When Ti$_{2}$RuAl$_{3}$ (space group No. 194) is calculated with r2SCAN, the intraband plasma frequency is 2.70 eV, the rms Fermi velocity ⟨v_F²⟩^(1/2) is 2.65 ×10⁵ m/s, the ρ$_{0}$ × λ is 19.9 ×10⁻¹⁶ Ω m², the smallest intraband plasma frequency is 1.87 eV, the maximum Drude plasma frequency is 3.87 eV and the best-axis ρλ is 10.5 ×10⁻¹⁶ Ω m².